DFT results

Task: estimate the r²SCAN+rVV10 result for C16H19BrO3S in P-1.
Answer: conventional cell volume (Z = 2) 733.6 Å³

Task: estimate the r²SCAN+rVV10 result for Na2Al2Sb3 in P2_1/c.
Answer: unit cell volume (56 atoms) 1555 Å³